First-principles data

hexagonal KAg<sub>5</sub>S<sub>3</sub> (P-62c), S monovacancy, Wyck. 6h, x/a = 0.09, y/b = 0.87, z/c = 0.25 by r2SCAN with HSE06 band edges (remark: further charges may be stable) => (+1/0) CTL above the VBM 0.35 eV, (+1/0) CTL below the CBM 0.86 eV
ZnHfO3 (R3c) by mBJ => electron effective mass 0.47 m_e
tetragonal CrNi<sub>6</sub>As (P4/mmm) by MACE-MPA-0 (machine-learned potential) => G<sub>VRH</sub> 73.07 GPa, Young's modulus E in the Hill approximation 194.1 GPa, single-crystal elastic constant C11 268.0 GPa, single-crystal elastic constant C12 148.9 GPa, single-crystal elastic constant C13 152.3 GPa, single-crystal elastic constant C33 252.8 GPa
CoSb3 (Im-3), holes by r2SCAN + SOC (remark: The undoped crystal's own electrons and holes change the coefficient by 10 μV/K or more up to 10¹⁸ per cm³ at 600 K and up to 10¹⁹ at 900 K, and the second set's often at heavier doping and lower temperature too. Those values hang on the gap, and on giving electrons and holes the same relaxation time. HSE06 gives these bands a gap of 0.65 eV) => thermoelectric power (TEP) at 900 K with doping of 1e+18 per cubic centimetre 138 μV K⁻¹, thermoelectric power (TEP) at 900 K with doping of 1e+19 per cubic centimetre 220 μV K⁻¹, thermoelectric power (TEP) at 900 K with doping of 1e+20 per cubic centimetre 203 μV K⁻¹, thermoelectric power (TEP) at 900 K with doping of 1e+21 per cubic centimetre 127 μV K⁻¹